First-principles data

Calculations on VRuCoGa (space group No. 216) with DFT-LDA (remark: other calculations of this phase find no net moment) yield a total magnetic moment of 0.93 μB per formula unit.
Calculations on Cs₄IrO₄ (space group No. 12) with r²SCAN yield a total magnetic moment of 0.00 μB/formula unit.